AcYNa₂S₄ in P2/m was studied in r2SCAN+rVV10, where its distance to the convex hull equals 32 meV/atom, its cohesive energy equals 4.95 eV atom⁻¹, its volumetric mass density equals 4.12 g/cm³ and its energy of formation including the spin-orbit interaction equals -2.102 eV atom⁻¹. Within r2SCAN+rVV10, Mn(NH2)2F2 in C2/m is found to have a distance to the convex hull of 60 meV/atom, a cohesive energy of 3.85 eV atom⁻¹ and a volumetric mass density of 2.91 g/cm³. Within r2SCAN, TlSc2IO8 in Cmmm is found to have a distance to the convex hull of 0.0 meV/atom, a cohesive energy of 4.73 eV atom⁻¹, a volumetric mass density of 6.13 g/cm³ and an energy of formation including the spin-orbit interaction of -1.868 eV atom⁻¹. RbBBr₃ in Pnnm was studied in r2SCAN+rVV10, where its distance to the convex hull equals 6 meV/atom, its cohesive energy equals 3.46 eV atom⁻¹ and its volumetric mass density equals 3.95 g/cm³. Within r2SCAN, NpLuBa₂O₆ in Fm3̄m is found to have a distance to the convex hull of 0.0 meV/atom, a cohesive energy of 6.44 eV atom⁻¹, a volumetric mass density of 8.05 g/cm³ and an energy of formation including the spin-orbit interaction of -3.471 eV atom⁻¹. PuMgCsTe₃ in Cmcm was studied in r2SCAN+rVV10, where its distance to the convex hull equals 0.0 meV/atom, its cohesive energy equals 3.64 eV atom⁻¹, its volumetric mass density equals 5.67 g/cm³ and its energy of formation including the spin-orbit interaction equals -1.317 eV atom⁻¹. FeCo₇Ca₁₂O₂₄ in P2 was studied in r2SCAN+U, where its distance to the convex hull equals 21 meV/atom and its volumetric mass density equals 4.50 g/cm³. Within r2SCAN+U, NpBaNaBr₆ in P3̄1c is found to have a distance to the convex hull of 44 meV/atom and a volumetric mass density of 4.28 g/cm³. RbFr₃Te₂ in P4̄m2 was studied in r2SCAN+rVV10, where its distance to the convex hull equals 46 meV/atom, its volumetric mass density equals 4.77 g/cm³ and its energy of formation including the spin-orbit interaction equals -1.154 eV atom⁻¹. Within r2SCAN, Ni₂CsS₃ in P3̄m1 is found to have a distance to the convex hull of 17 meV/atom, a cohesive energy of 3.91 eV atom⁻¹ and a volumetric mass density of 4.17 g/cm³. Experiment gives KNi(H2O)2Al2(PO4)3 (monoclinic) a density of 2.865 g/cm³ (single crystal, calculated from X-ray cell). Within r2SCAN+U, KNiAl₂(PO₄)₃·2H₂O in C2/c is found to have a distance to the convex hull of 0.0 meV/atom and a volumetric mass density of 2.88 g/cm³. C₈H₄F₄N₂O₄ in C2/c was studied in r2SCAN+rVV10, where its distance to the convex hull equals 535 meV/atom, its cohesive energy equals 4.81 eV atom⁻¹ and its volumetric mass density equals 1.98 g/cm³.